[HSE06 + SOC] Mg2ZnWN4 (I-42m), holes: Seebeck coefficient S at T = 900 K and doping concentration 1e+18 cm⁻³ = 817 μV/K, Seebeck coefficient S at T = 900 K and doping concentration 1e+19 cm⁻³ = 619 μV/K, Seebeck coefficient S at T = 900 K and doping concentration 1e+20 cm⁻³ = 421 μV/K, Seebeck coefficient S at T = 900 K and doping concentration 1e+21 cm⁻³ = 226 μV/K
[r²SCAN] Pt5Sc2Zn (Pbam): reflectance at a wavelength of 450 nm = 63 %, reflectance at a wavelength of 550 nm = 63 %, reflectance at a wavelength of 633 nm = 62 %, reflectance at a wavelength of 650 nm = 62 %
[r²SCAN] CuLaO3 (Pbcm), for T = 300 K: median mean free path (MFP) of heat-conducting phonons = 81 nm, median group velocity of heat-carrying phonons = 2.7 km/s, τ_median of heat-conducting phonons = 23 ps
[r2SCAN+rVV10] HoMnPS (P-1) (remark: 4f moments left out): net magnetic moment μ = 0.00 μB per atom